Calculated properties

germanium (Ge), Bi–O complex (Bi_Ge–O_i) by HSE06 → binding energy (positive if they attract) (Bi_Ge(+1) + O_i(0) → Bi_Ge–O_i(+1)) -0.03 eV
zirconium silicate (ZrSiO4) [I41/amd], Y–vacancy complex (Y_Zr–V_O) by HSE06 → binding energy (positive if they attract) (Fermi level at the valence band's top) 0.54 eV, binding energy (positive if they attract) (Fermi level at mid-gap) 0.86 eV, binding energy (positive if they attract) (Fermi level at the host's own trapped electron's level) -0.63 eV, binding energy (positive if they attract) (between neutral defects) 3.36 eV
HfSiO4 [I41/amd], Ti on Hf's site next to a vacancy of Si by PBE0 (remark: Ti_Hf–v_Si(-4) may not be converged; Ti_Hf–v_Si can rearrange into a lower defect; v_Si(-4) may not be converged; v_Si can rearrange into a lower defect) → binding energy (positive if they attract) (Ti_Hf(0) + v_Si(-4) → Ti_Hf–v_Si(-4)) 1.20 eV
aluminum arsenide (AlAs), O–O complex (O_As–O_As) by HSE06 (remark: the host may rearrange around O_As–O_As(-2)) → binding energy (positive if they attract) (O_As(-1) + O_As(-1) → O_As–O_As(-2)) 0.45 eV
monoclinic hafnium oxide, In–Lu complex (In_Hf–Lu_Hf) by HSE06 (remark: the host may rearrange around In_Hf–Lu_Hf(0)) → binding energy (positive if they attract) (In_Hf(0) + Lu_Hf(0) → In_Hf–Lu_Hf(0)) 1.31 eV
sapphire (alumina), Hf–vacancy complex (Hf_Al–V_O) by HSE06 → binding energy (positive if they attract) (Hf_Al(+1) + v_O(+2) → Hf_Al–v_O(+3)) -1.10 eV, binding energy (positive if they attract) (Hf_Al(+1) + v_O(+1) → Hf_Al–v_O(+2)) -0.20 eV, binding energy (positive if they attract) (Hf_Al(+1) + v_O(0) → Hf_Al–v_O(+1)) 0.53 eV, binding energy (positive if they attract) (Hf_Al(0) + v_O(0) → Hf_Al–v_O(0)) 1.85 eV, binding energy (positive if they attract) (Hf_Al(-1) + v_O(0) → Hf_Al–v_O(-1)) 2.72 eV, binding energy (positive if they attract) (Hf_Al(-1) + v_O(-1) → Hf_Al–v_O(-2)) 3.34 eV
aluminum nitride (AlN), C–H complex (C_N–H_i) by PBE0 → binding energy (positive if they attract) (C_N(0) + H_i(+1) → C_N–H_i(+1)) 0.85 eV, binding energy (positive if they attract) (C_N(-1) + H_i(+1) → C_N–H_i(0)) 2.05 eV, binding energy (positive if they attract) (C_N(-1) + H_i(-1) → C_N–H_i(-2)) -0.46 eV
gallium nitride (GaN), Ca–F complex (Ca_Ga–F_i) by HSE06 (remark: Ca_Ga–F_i can rearrange into a lower defect; F_i can rearrange into a lower defect) → binding energy (positive if they attract) (Ca_Ga(-1) + F_i(0) → Ca_Ga–F_i(-1)) 0.90 eV, binding energy (positive if they attract) (Ca_Ga(-1) + F_i(-1) → Ca_Ga–F_i(-2)) 0.26 eV
rutile germanium dioxide [P42/mnm], N–H complex (N_O–H_i) by PBE0 (remark: N_O–H_i(+4) may not be converged) → binding energy (positive if they attract) (N_O(+3) + H_i(+1) → N_O–H_i(+4)) -0.63 eV
zinc oxide (ZnO), F–N complex (F_O–N_O) by HSE06 (remark: F_O–N_O(+5) has rearranged away from the named sites; F_O–N_O(+5) may not be converged; the host may rearrange around N_O(+3)) → binding energy (positive if they attract) (F_O(+1) + N_O(+3) + h⁺ → F_O–N_O(+5)) -1.31 eV
HZO (HfZrO4) [Pc], La–Y complex (La_Hf–Y_Zr), an ordered alloy by HSE06 (remark: the host may rearrange around La_Hf–Y_Zr(+2); the host may rearrange around La_Hf(+1); the host may rearrange around Y_Zr(+1)) → binding energy (positive if they attract) (La_Hf(+1) + Y_Zr(+1) → La_Hf–Y_Zr(+2)) 0.70 eV
2H-WS2 [P63/mmc], Ta on W's site next to interstitial H by HSE06 → binding energy (positive if they attract) (Ta_W(-1) + H_i(+1) → Ta_W–H_i(0)) 0.81 eV
hexagonal La2O3 [P-3m1], N on O's site next to a vacancy of La by HSE06 → binding energy (positive if they attract) (N_O(0) + v_La(-3) → N_O–v_La(-3)) 0.03 eV, binding energy (positive if they attract) (N_O(-1) + v_La(-3) → N_O–v_La(-4)) -0.71 eV
α-quartz silica [P3221], As–S complex (As_Si–S_O) by HSE06 → binding energy (positive if they attract) (Fermi level at mid-gap) 1.00 eV, binding energy (positive if they attract) (Fermi level at the conduction band's bottom) 1.19 eV, binding energy (positive if they attract) (between neutral defects) 1.16 eV
β-gallium oxide, Fe–S complex (Fe_Ga–S_O) by HSE06 (remark: Fe_Ga–S_O(+4) may not be converged; S_O(+4) may not be converged; the host may rearrange around S_O(+4)) → binding energy (positive if they attract) (Fe_Ga(0) + S_O(+4) → Fe_Ga–S_O(+4)) 0.06 eV
rutile titanium dioxide, Ga–Mg complex (Ga_Ti–Mg_Ti) by HSE06 (remark: sensitive to the host's soft mode) → binding energy (positive if they attract) (Fermi level at mid-gap) 0.07 eV, binding energy (positive if they attract) (Fermi level at the host's own trapped electron's level) 0.07 eV